With DFT-r2SCAN, we obtain for Ge2La2Pd5 (No. 123) a reflectance at 450 nm of 43 %, a reflectance at 550 nm of 54 %, a reflectance at 633 nm of 56 % and a reflectance at 650 nm of 57 %.
Calculations on monoclinic LiYO2 (P21/c) with Boltzmann equation in r²SCAN yield an off-diagonal share of the lattice thermal conductivity at 300 K from r2SCAN Boltzmann transport of 6.91 %, an anisotropy factor κ_lat(max)/κ_lat(min) at T = 300 K from the BTE with the r2SCAN meta-GGA of 1.25, a lattice thermal conductivity along the least conductive direction at 300 K (BTE, r2SCAN) of 6.33 W/(m K), a r2SCAN BTE mode-averaged phonon linewidth normalized by frequency at 300 K of 2.10 % and a mean phonon thermal conductivity at 300 K calculated with the r2SCAN functional of 7.1 W/(m K).